According to DFT (r2SCAN), SrPbTi2O6 in Fm-3m has a unit cell volume (Z = 4) of 484.4 Å³ and a volume per atom of 12.11 Å³.